Calculated properties

Within r²SCAN+rVV10, Pm-3m LaCd(110) on Ia-3 Dy2O3(110) is found to have a minimum atom–atom distance between film and substrate of 2.34 Å and a dipole potential step across the interface of 1.80 eV. PtSeCl [P4$_2$/mmc, No. 131] was studied in r2SCAN meta-GGA, where its PDOS(E$_F$) of platinum 5d orbitals per eV per atom of Pt equals 0.23, its PDOS(E$_F$) of selenium 4p orbitals per eV per atom of Se equals 0.26 and its PDOS(E$_F$) of chlorine 3p orbitals per eV per atom of Cl equals 0.051. scheelite-type ZrGeO$_4$ was studied in AFQMC on cohesion (with the RPA's size correction), where its cohesive energy from auxiliary-field quantum Monte Carlo equals 6.385 eV atom⁻¹ and its correlation share of E$_{coh}$ equals 36 %. Within r2SCAN meta-GGA, alpha-LiAlO2 [R-3m] (at 600 K) is found to have a frequency at 50% cumulative lattice thermal conductivity of 230 cm^-1 and a frequency at 90% cumulative lattice thermal conductivity of 551 cm^-1. Sc$_2$S$_2$Te [Immm, No. 71] (+4.5% (100) biaxial strain, out-of-plane dimension fixed) was studied in TASK, where its theoretical VBM–CBM gap equals 1.56 eV. Within HSE06 with spin–orbit coupling, electrons in ScGaO3 [C2/c] is found to have a maximum PF/τ at 300 K of 2.8 ×10¹⁰ W/(m K² s), a maximum PF/τ at 600 K of 7.7 ×10¹⁰ W/(m K² s) and a maximum PF/τ at 900 K of 14 ×10¹⁰ W/(m K² s). Ir$_3$Si$_7$ [Im-3m, No. 229] was studied in r2SCAN meta-GGA, where its heat of formation equals -0.47 eV atom⁻¹. Tl3Ga9O2S13 [P-6] was studied in r2SCAN meta-GGA, where its Tl-projected mean phonon frequency equals 29 cm^-1, its Ga-projected mean phonon frequency equals 193 cm^-1, its O-projected mean phonon frequency equals 452 cm^-1 and its S-projected mean phonon frequency equals 249 cm^-1. Pr$_3$Sb$_5$O$_{12}$ [I-43m, No. 217] was studied in r2SCAN meta-GGA (remark: signs depend on the cell's orientation), where its piezoelectric coefficient d$_{14}$ equals 6.8 pC/N. Within r2SCAN meta-GGA, KBeP [Pnma] is found to have a n(K 3p) per atom summed over filled states of 6.0, a mean energy of the filled potassium 3p states measured from the valence band edge of -14.22 eV, a n(P 3p) per atom summed over filled states of 4.1 and a mean energy of the filled phosphorus 3p states measured from the valence band edge of -1.78 eV. S$_{12}$CO$_2$ [C2/m, No. 12] was studied in the Bethe-Salpeter equation for an X-ray absorption spectrum (on r²SCAN's bands), where its Bethe–Salpeter O 1s photoabsorption cross section at the lowest-energy peak equals 6.32 Mb. Measurements on FeS (P4/nmm) find a density of 4.3 g/cm³ (mackinawite, natural mineral, minor Ni, calculated from X-ray cell). FeS [P4/nmm, No. 129] was studied in DFT (PBEsol), where its volumetric mass density equals 4.57 g/cm³, its energy above the convex hull of competing phases equals -56 meV per atom and its electronic density of states at the Fermi level N(E$_F$) equals 0.48 per eV per atom. GaIr$_2$Mg$_4$Si [P-6m2, No. 187] was studied in r2SCAN meta-GGA, where its PDOS(E$_F$) of iridium 5d orbitals per eV per atom of Ir equals 0.52, its PDOS(E$_F$) of gallium 4s orbitals per eV per atom of Ga equals 0.074, its PDOS(E$_F$) of gallium 4p orbitals per eV per atom of Ga equals 0.88 and its PDOS(E$_F$) of silicon 3p orbitals per eV per atom of Si equals 0.58. A N atom occupying an O lattice site in tetragonal LaOF was studied in r²SCAN with HSE06 band edges, where its zero-phonon line energy E$_{ZPL}$ for capture of an electron by the defect with charge 0 equals 4.17 eV, its lattice relaxation energy for electron capture by the 0 charge state equals 1.12 eV, its avg. phonon energy (e⁻ capture at q = 0) equals 42 meV, its lower limit on the Huang–Rhys factor for electron capture by a center of charge 0 equals 26.5 and its photoluminescence peak energy for radiative recombination of a conduction-band electron with the defect in charge state 0 equals 3.06 eV. Within HSE06 with spin–orbit coupling, the interface of In$_{0.5}$Al$_{0.3125}$Ga$_{0.1875}$As with In$_{0.9375}$Ga$_{0.0625}$As$_{0.3125}$P$_{0.6875}$ (substrate: InP(001)) is found to have a CBM of the second layer relative to the first layer of -0.158 eV, a VBM of the first layer relative to the second layer of 0.0816 eV, a theoretical band gap of the first layer of 1.11 eV and a theoretical band gap of the second layer of 1.04 eV. Al$_2$CaAs$_2$ [R-3m, No. 166] (+3.6% shear deformation between [1-100] and [11-20]) was studied in HSE06 hybrid DFT, where its theoretical VBM–CBM gap equals 0.62 eV. Within r²SCAN+rVV10, NaCl-type LiH(100) covered by trigonal SiTe$_2$(10-10) is found to have a minimum atom–atom distance between film and substrate of 3.18 Å and a dipole potential step across the interface of 0.108 eV. Within r2SCAN meta-GGA, Ni6SnGe [P4/mmm] is found to have a single-crystal elastic constant C11 of 285 GPa, a single-crystal elastic constant C12 of 154 GPa, a single-crystal elastic constant C13 of 158 GPa, a single-crystal elastic constant C33 of 283 GPa, a single-crystal elastic constant C44 of 112 GPa and a single-crystal elastic constant C66 of 112 GPa. Within r2SCAN meta-GGA, Zn$_4$HfY$_3$ [P4/mmm, No. 123] is found to have a N(E$_F$) with SOC of 0.82 per eV per atom and a cohesive energy including spin-orbit coupling of 3.34 eV atom⁻¹. Within r2SCAN meta-GGA, SnHgCu$_2$S$_2$Se$_2$ [C2, No. 5] is found to have a cell volume per atom of 23.0 A^3/atom. Within r²SCAN+rVV10, ScBiSe$_3$ [R3m, No. 160] (for T = 300 K) is found to have a cubic force at classical thermal amplitudes (% of harmonic) of 19, a percent 4-phonon contribution to τ⁻¹ of heat-carrying phonons of 6 and an off-diagonal contribution to lattice thermal conductivity in percent of 2. Mg2SiSe4 [Pnma] was studied in r2SCAN meta-GGA, where its s$_{11}$(0 K) equals 16.5 1/TPa, its s$_{22}$(0 K) equals 16.9 1/TPa, its s$_{33}$(0 K) equals 9.27 1/TPa, its s$_{12}$(0 K) equals -6.38 1/TPa, its s$_{13}$(0 K) equals -2.20 1/TPa and its s$_{23}$(0 K) equals -2.23 1/TPa. Hg$_2$TlCsSe$_4$ [I222, No. 23] was studied in HSE06 hybrid DFT, where its theoretical direct band gap equals 2.08 eV, its theoretical band gap in the presence of spin-orbit coupling equals 1.96 eV and its theoretical lowest direct bandgap including spin-orbit interaction equals 2.03 eV. Within HSE06 hybrid DFT, the (11-20) face of Al$_2$YbSi$_2$ [P-3m1, No. 164] (8.3 Å slab) (remark: doubtful: it includes the strain energy of another functional's geometry) is found to have a surface energy per unit area of 1.02 J/m². Within HSE06 with spin–orbit coupling, conduction electrons in β-NaHSO$_4$ is found to have a maximum PF/τ at 300 K of 3.1 ×10¹⁰ W/(m K² s), a maximum PF/τ at 600 K of 8.5 ×10¹⁰ W/(m K² s) and a maximum PF/τ at 900 K of 16 ×10¹⁰ W/(m K² s). Within HSE06 hybrid DFT, CaLa4Si3O13 [P63] is found to have a theoretical direct band gap of 6.49 eV and a theoretical band gap in the presence of spin-orbit coupling of 6.48 eV. Zn$_6$Mg$_5$Sr$_3$ [Immm, No. 71] was studied in r2SCAN meta-GGA, where its energy width ΔE of the hyperbolic window equals 0.00 eV and its mean imaginary dielectric constant ε₂ due to interband transitions at wavelengths of 800 to 2500 nm equals 41. In$_{20}$Ni$_{11}$Ho$_4$ [C2/m, No. 12] was studied in r2SCAN meta-GGA, where its d$_{NN}$(Ni–Ni) equals 2.58 Å, its nearest-neighbour Ni–In distance equals 2.61 Å, its nearest-neighbour Ho–Ni distance equals 3.09 Å and its nearest-neighbour Ho–In distance equals 3.13 Å. A small electron polaron in Rh$_2$ZnO$_4$ spinel was studied in r2SCAN meta-GGA (remark: no self-trapped carrier was found), where its polaron binding energy equals 0.00 eV. Within r2SCAN meta-GGA, Ga$_2$La$_5$P [Pnma, No. 62] is found to have an average Bader volume of La of 27.5 Å³, an average Bader volume of Ga of 35.4 Å³ and an average Bader volume of P of 30.8 Å³. Ga$_2$Cd$_2$O$_5$ [R3m, No. 160] was studied in DFT (PBEsol), where its frequency of the lowest Γ-point optical mode (negative values denote imaginary frequencies) equals 36.84 cm^-1. Pm-3m LaAlO3(110) on P63/mmc LaSeF(10-10) was studied in r²SCAN+rVV10 with HSE06 band edges, where its VBM of the film relative to the substrate equals -1.86 eV and its CBM of the film relative to the substrate equals 0.56 eV.